We ran PBE on Ta₃VO₈ (P2/m) and found that its cell volume is 140.8 Å³ and its number of formula units Z is 1.

When rock-salt LaP (Fm-3m) is calculated with PET-MAD-S 1.6 (machine-learned potential), the cell volume V is 218.8 Å³, the number of formula units Z is 4 and the volume per atom is 27.35 Å³.

When Ni₇SbAs₂ (I4/mmm) is calculated with r2SCAN+rVV10, the unit cell volume (Z = 2) is 256.2 Å³.

We ran r2SCAN+rVV10 on KLiS (P4/nmm) and found that its conventional cell volume is 127.0 Å³ and its number of atoms in the cell is 6.

When B₄N₂PAs (P3m1) is calculated with PBE, the cell volume V (Z = 1) is 74.90 Å³.

When SnSiC₂ (P3m1) is calculated with PBEsol, the unit cell volume is 52.13 Å³ and the number of formula units Z is 1.

We ran r2SCAN+rVV10 on LuTeI (R3m) and found that its volume of the unit cell (hexagonal axes, 9 atoms) is 327.6 Å³.

When Ba₄PtAg₂ (C2/m) is calculated with PBEsol, the volume of the unit cell is 523.1 Å³ and the number of atoms in the cell is 14.